With r2SCAN meta-GGA, we obtain for tetragonal Ca2ScInO (calcium scandium indium oxide) (P4/mmm, tetragonal) a unit cell volume (Z = 1) of 103.9 Å³.
Calculations on rhombohedral TiRuCN (R3m, rhombohedral) with r2SCAN meta-GGA yield a unit cell volume (hexagonal axes, 12 atoms) of 121.7 Å³.